{"compound": "ThSbAs", "space_group": "Pnma", "method": "r²SCAN", "unit cell volume [Å³]": 324.7, "number of formula units Z": 4}
{"compound": "Mg₅SSe₄", "space_group": "R3m, rhombohedral", "method": "PET-OMat-S (machine-learned potential)", "conventional cell volume (hexagonal axes) [Å³]": 785.1, "number of formula units Z": 3, "volume per atom [Å³]": 26.17}
{"compound": "full-Heusler Co₂MnSi", "method": "PBE+D3", "cell volume [Å³]": 173.1, "number of atoms in the cell": 16}
{"compound": "Ni", "space_group": "Fm-3m", "method": "LDA", "cell volume V [Å³]": 39.96, "number of atoms in the cell": 4}
{"compound": "C₂NbTa", "space_group": "P4/mmm, tetragonal", "method": "LAK", "cell volume [Å³]": 45.63, "number of formula units Z": 1}
{"compound": "ScSe₃Y", "space_group": "Pnma, orthorhombic", "method": "r2SCAN+rVV10", "unit cell volume [Å³]": 449.4, "number of atoms in the cell": 20, "volume per atom [Å³]": 22.47}
{"compound": "Pt₂RbS₃", "space_group": "R-3m, rhombohedral", "method": "HSE", "unit cell volume (hexagonal axes, Z = 6) [Å³]": 887.8, "volume per atom [Å³]": 24.66}
{"compound": "AgGdI₆Tl₂", "space_group": "P-3, trigonal", "method": "r2SCAN+rVV10", "unit cell volume (10 atoms) [Å³]": 401.6, "volume per atom [Å³]": 40.16}
{"compound": "Ga₅InSb₆", "space_group": "R3, rhombohedral", "method": "HSE", "volume of the unit cell (hexagonal axes, Z = 3) [Å³]": 1073}
{"compound": "alpha-lithium orthoborate", "method": "r2SCAN+D3", "conventional cell volume [Å³]": 235.5, "number of formula units Z": 4}
{"compound": "Ag₃PS₄ (silver thiophosphate)", "space_group": "Pmn2₁, orthorhombic", "method": "r²SCAN", "unit cell volume [Å³]": 343.7, "number of formula units Z": 2}
{"compound": "Ge₂SiSn", "space_group": "P-4m2, tetragonal", "method": "vdW-DF-cx", "unit cell volume [Å³]": 102.3, "number of formula units Z": 1}
{"compound": "SiO₂ (silica)", "space_group": "P6₂22, hexagonal", "method": "SevenNet-0 (machine-learned potential)", "unit cell volume [Å³]": 126.2, "number of atoms in the cell": 9, "volume per atom [Å³]": 14.02}
{"compound": "langasite-type STGS", "method": "GGA-PBE", "volume of the unit cell [Å³]": 313.7, "number of formula units Z": 1, "volume per atom [Å³]": 13.64}
{"compound": "AuNiSn₄", "space_group": "P4/mmm, tetragonal", "method": "r²SCAN", "unit-cell volume [Å³]": 136.1, "number of atoms in the cell": 6}
{"compound": "Cu₂HfLi", "space_group": "I-42m, tetragonal", "method": "GGA-PBEsol", "volume of the conventional unit cell (32 atoms) [Å³]": 474.6}